Task: estimate the r²SCAN+rVV10 result for a-Te-As-Sb-Se (24 at.% As, 24 at.% Sb and 23 at.% Se, balance Te) (remark: a learned potential made the glass).
Answer: mass per unit volume 5.38 g/cm³